Computed values

BiSbN2Cl2 (Cmmm) by DFT-PBE => unit cell volume (12 atoms) 244.7 Å³, volume per atom 20.39 Å³
SnV₂Nb (Ama2, No. 40) by r²SCAN+D3(BJ) => unit cell volume 256.8 Å³, number of atoms in the cell 16
SrRa₂S₃ (P3̄m1, No. 164) by r²SCAN+rVV10 => conventional cell volume 196.3 Å³, number of atoms in the cell 6, volume per atom 32.72 Å³
PbSnS2 (P21/m) by r²SCAN+rVV10 => unit-cell volume (8 atoms) 202.7 Å³
IrPb₂O₄ (P4/mmm, No. 123) by DFT (r2SCAN) (remark: doubtful: a missing or small moment may come from starting with too little spin, or none) => volume of the conventional unit cell (7 atoms) 114.6 Å³
LiAlTe2 (I-42d) by optB86b-vdW => cell volume V 478.9 Å³, number of atoms in the cell 16
AuIrLa₂C (P4/mmm, No. 123) by DFT (r2SCAN) => cell volume V (Z = 1) 111.6 Å³
InPd₄Fe (C2/m, No. 12) by DFT (r2SCAN) => cell volume (Z = 2) 184.1 Å³
InGa3O6 (P-1) by DFT (r2SCAN) => cell volume V (20 atoms) 227.4 Å³
Ga₂PtCuSr (I4̄m2, No. 119) by DFT (r2SCAN) => cell volume V (Z = 2) 196.1 Å³
Gd₂O₂Te (I4/mmm, No. 139) by MACE-MPA-0+D3(BJ) (machine-learned potential) => unit cell volume 193.3 Å³, number of formula units Z 2
As₂AlB₃N₆ (P3m1, No. 156) by DFT (LDA) => unit-cell volume 125.7 Å³, number of atoms in the cell 12
AlIrNbLi (P4₂22, No. 93) by DFT (r2SCAN) => volume of the unit cell (16 atoms) 237.5 Å³, volume per atom 14.85 Å³
AlIn₂PSb₂ (P1, No. 1) by r²SCAN0+SOC => unit-cell volume (Z = 1) 175.0 Å³, volume per atom 29.17 Å³
Pt2PdGe (C2/m) by r²SCAN+D3(BJ) => unit-cell volume 239.3 Å³, number of formula units Z 4
L12 AgPt₃ (Pm3̄m, No. 221) by OFR2 => unit cell volume 61.54 Å³, number of formula units Z 1